First-principles data

DFT-r2SCAN run on PtAl3O6H2 (P-3m1) finished: polarised reflectance contrast ΔR at 555 nm = 2 points
DFT-r2SCAN run on WNaO₃ (Pm3̄m) finished: polarised reflectance contrast ΔR at 555 nm = 0 points